Crystal & Symmetry & Theory & Result \\
\hline
C2MoTa & R3m & PBEsol+DMFT & Sommerfeld coefficient γ 3.664 mJ/(mol K²) \\
AuC2Nb4Si & P-6m2 & r2SCAN & E_above_hull 100 meV per atom; cohesive energy E_c 6.66 eV per atom; density of states at the Fermi level 0.48 per eV per atom; γ_band 9.04 mJ/(mol K²); density 8.88 g cm⁻³; DFT+SOC formation energy -0.534 eV per atom \\